Crystal, Space group, Functional, Result
trigonal O6 Sn2 Zr1, P-31m, PBEsol, orientationally averaged refractive index in the long-wavelength limit 2.191; optical birefringence (extraordinary minus ordinary) -0.055
trigonal Al3 N2 P1, P31m, PBEsol, orientationally averaged refractive index in the long-wavelength limit 2.571